Simulation summary

- rhombohedral InHf$_{2}$C (#160): HSE cell volume V (hexagonal axes) 211.9 Å³, number of formula units Z 3
- double perovskite WMgBa$_{2}$O$_{6}$: vdW-DF-cx cell volume V (40 atoms) 529.2 Å³
- trigonal AlGa$_{7}$N$_{4}$P$_{4}$ (#156): GGA-PBEsol cell volume V 248.2 Å³, number of formula units Z 1, volume per atom 15.51 Å³
- triclinic PtPdZnCdSm$_{2}$La$_{2}$O$_{12}$ (#2): HSEsol cell volume V (Z = 1) 247.8 Å³, volume per atom 12.39 Å³
- cubic Bi$_{4}$Rh$_{4}$TiHf$_{3}$ (#215): r²SCAN cell volume V 255.4 Å³, number of formula units Z 1, volume per atom 21.28 Å³
- cubic AlZnY$_{2}$ (#225): SevenNet-0 (machine-learned potential) cell volume V (16 atoms) 374.8 Å³
- tetragonal BiLuO$_{4}$ (#90): r2SCANh cell volume V 299.8 Å³, number of atoms in the cell 24
- tetragonal CrVTa$_{2}$ (#123): HISS cell volume V 60.71 Å³, number of formula units Z 1
- hexagonal Ni$_{6}$HfGe$_{6}$ (#191): r²SCAN cell volume V 171.8 Å³, number of atoms in the cell 13
- TiNb3 (P4/nmm): PET-MAD-S 1.6 (machine-learned potential) cell volume V (Z = 2) 143.8 Å³
- tetragonal Pa$_{6}$FeCl$_{15}$ (#139): r2SCAN+U+rVV10 cell volume V (44 atoms) 1299 Å³
- monoclinic TiHfO$_{4}$ (#11): GGA-PBE cell volume V 142.0 Å³, number of atoms in the cell 12
- Li3VS4 (I-42m): r²SCAN cell volume V 329.0 Å³, number of atoms in the cell 16
- K3CdB5O10 (P21/c): HSEsol (remark: it relaxed far from the starting structure) cell volume V 1065 Å³, number of atoms in the cell 76
- tetragonal PbBeN$_{2}$ (#122): HSE cell volume V 187.1 Å³, number of atoms in the cell 16
- AgPd(IO3)3 (P-1): r²SCAN cell volume V (Z = 2) 439.6 Å³, volume per atom 15.70 Å³